According to r²SCAN+rVV10, Ni5SiSe2 in I4/mmm has a layer strain when freed of 0.0 %, a layer spacing in the crystal of 8.91 Å and a shortest contact between layers of 3.59 Å.
At the r²SCAN+rVV10 level, GeAtBr in P3m1 shows a layer strain when freed of 0.0 %, a layer spacing in the crystal of 6.61 Å and a shortest contact between layers of 4.01 Å.